amorphous C-Si-H (24 at.% Si and 6 at.% H, balance C, density 2.014 g/cm³)
functional: r2SCAN+rVV10
remark: a learned potential made the glass
elastic modulus: 152 GPa
mean coordination number: 3.32
avg. bond length: 1.720 Å
formation energy E_f: 0.518 eV per atom
pressure P: -2.9 GPa

Al4Pd2Hf3 (space group C2/m)
functional: r²SCAN
real part of the dielectric function at 633 nm: 1.7
absorptive part ε_2 of the complex permittivity for 633 nm light: 18

CaPd7Te2 (space group I4/mmm)
functional: r²SCAN
atomic volume: 19 Å³ per atom

In3LiSb2Te2 (space group P-4m2)
functional: SevenNet-0 (machine-learned potential)
formation enthalpy: -0.4 eV per atom

Pd3HfSr2Sb4 (space group P-4m2)
functional: r²SCAN
⟨V_Bader⟩(Sr): 19.8 Å^3
⟨V_Bader⟩(Hf): 17.8 Å^3
⟨V_Bader⟩(Pd): 23.6 Å^3
⟨V_Bader⟩(Sb): 29.0 Å^3

FeDyO3 (space group Pm-3m)
functional: r2SCAN+U
density ρ: 7.85 g/cc
energy above the convex hull of competing phases: 332 meV/atom
lab value: FeDyO3 (Pnma): density 7.816 g/cm³ (single crystal, X-ray density, X-ray diffraction)

PdYbGe (space group Imm2)
functional: r²SCAN
NN Pd–Ge separation: 2.54 Å
NN Yb–Pd separation: 2.93 Å
NN Yb–Ge separation: 3.00 Å

R-3m RbTbSe2(10-14) on a F-43m TiPtSn(110) substrate
functional: r2SCAN+rVV10
W_sep: 1.03 J/m2
shortest distance across the interface: 2.61 Å
interface dipole Δ: -1.30 eV

RhRuLaSi2 (space group I-4m2)
functional: r²SCAN
elastic tensor component C11: 275 GPa
elastic tensor component C12: 115 GPa
elastic tensor component C13: 76.9 GPa
elastic tensor component C33: 157 GPa
elastic tensor component C44: 92.6 GPa
elastic tensor component C66: 125 GPa

InAu2Y5 (space group I4/mcm)
functional: r²SCAN
formation enthalpy: -0.7 eV per atom

Ru6W2B (space group Fm-3m)
functional: r²SCAN
orbital-resolved DOS at E_F for W 5d (eV⁻¹ per W atom): 0.26
orbital-resolved DOS at E_F for Ru 4d (eV⁻¹ per Ru atom): 0.43
orbital-resolved DOS at E_F for B 2p (eV⁻¹ per B atom): 0.066

P-62m Pd2Si(0001) on a P6_3/mmc GaSe(0001) substrate
functional: r2SCAN+rVV10
shortest distance across the interface: 2.59 Å
interface dipole Δ: 0.63 eV

PtPdCo2Si2 (space group P4mm)
functional: r²SCAN
reflectivity (450 nm): 50 %
reflectivity (550 nm): 49 %
reflectivity (633 nm): 47 %
reflectivity (650 nm): 47 %

AlFeMg14O16 (space group Pmmm)
functional: r2SCAN+U
B/G ratio: 1.39
compressional wave velocity: 9.29 km s⁻¹
shear wave velocity: 5.63 km s⁻¹
average sound speed v_avg: 6.22 km s⁻¹
Debye temperature: 880 K
lower limit of lattice thermal conductivity: 2.6 W m-1 K-1

TaBaF7 (space group Pa-3), at T = 300 K
functional: r²SCAN
phonon frequency below which 50% of the heat is carried for a grain size of 100 nm: 34 cm-1
phonon frequency below which 90% of the heat is carried for a grain size of 100 nm: 132 cm-1

C16H15 (space group P-1)
functional: HSE06+D3(BJ)
remark: doubtful: the cell isn't fully relaxed
formation enthalpy: -0.1 eV per atom

KTlCdBr6 (space group P312)
functional: r2SCAN+rVV10
energy above hull (E_hull): 25 meV/atom
cohesive energy: 2.54 eV per atom
density ρ: 4.56 g/cc
formation energy with SOC: -1.029 eV per atom

In2Mg3Se6 (space group R-3m), temperature: 600, bands: hse06, carriers: electrons, doping: 19
functional: phonons at Γ and the response to a field (r2SCAN+rVV10)
static permittivity entered in the AMSET transport calculation: 12.8
effective polar-optical-phonon (POP) energy: 28 meV

Hg2AgBSe4 (space group I-4), ε_biax = +0.8% in the (001) plane
functional: MACE-MPA-0 (machine-learned potential)
lowest zone-center optical phonon frequency (negative if imaginary): 23.81 cm-1

c-BAs, As_B center
functional: HSE06
spin magnetic moment in the +2 charge state: 0 μ_B
spin magnetic moment in the +1 charge state: 1 μ_B
spin magnetic moment in the 0 charge state: 0 μ_B

W4NbSi10 (space group I4/mmm), face: (1 1 0)
functional: PBEsol
surface energy γ of the (110) face with its energetically favored termination: 2.43 J/m2

CdSnSiO5 (space group C2/c), -0.8% uniaxial strain along [001]
functional: PBEsol
average high-frequency dielectric constant: 3.843
long-wavelength refractive index n_∞ averaged over polarisation directions: 1.960

NiFe5Si2 (space group P-4m2)
functional: r²SCAN
EFG V_zz (Ni): 1.40 ×10²¹ V/m²
asymmetry parameter of the electric field gradient at Ni: 0.00
Ni NQCC (absolute value): 5.47 MHz
highest NQR transition frequency for Ni: 2.73 MHz
EFG V_zz (Si): -0.74 ×10²¹ V/m²
asymmetry parameter of the electric field gradient at Si: 0.96

Ti3C2N (space group Immm), (101) surface plane, TiC-terminated, with TiN beneath
functional: r²SCAN
change in distance of the outermost Ti atoms from the slab midplane on relaxation: -0.15 Å
change in distance of the outermost C atoms from the slab midplane on relaxation: -0.01 Å

CdNa2GeS4 (space group I-42m)
functional: PET-MAD-S 1.6 (machine-learned potential)
atomic volume: 25 Å³ per atom

In3Au8Ag2 (space group C2/m)
functional: r²SCAN
plasma energy ħω_p: 6.75 eV
RMS Fermi velocity: 10.6 ×10⁵ m/s
ρ_0λ product: 11.8 ×10⁻¹⁶ Ω m²
minimum plasma frequency: 6.24 eV
ω_p,max: 7.39 eV
resistivity–mean free path product along the best axis: 10.5 ×10⁻¹⁶ Ω m²

(H3O)2KAlF6 (space group Pa-3)
functional: r²SCAN
energy above hull (E_hull): 0.0 meV/atom
cohesive energy: 4.05 eV per atom
density ρ: 2.28 g/cc

GaIn4P4Sb (space group Imm2), P = 4.5 GPa
functional: GFN1-xTB (tight binding)
lowest zone-center optical phonon frequency (negative if imaginary): -42.06 cm-1

La4TeSeS2 (space group P2/m)
functional: r2SCAN+rVV10
NN La–S separation: 2.87 Å
NN La–Se separation: 3.12 Å
NN La–Te separation: 3.21 Å

IrSiS (space group P21/c), N on S's site, in the growth that favours it most
functional: r2SCAN with HSE06 band edges
formation energy for E_F in the middle of the band gap: 3.52 eV

GaScMgS4 (space group Pnma), inner-shell 2p3/2 electrons of S atoms
functional: HSE06
binding energy below the valence band edge: 159.91 eV

GaZn2AgO4 (space group I-42m), Vac_Zn center
functional: r2SCAN with HSE06 band edges
no. of unpaired e⁻ (charge 0): 2
no. of unpaired e⁻ (charge -1): 1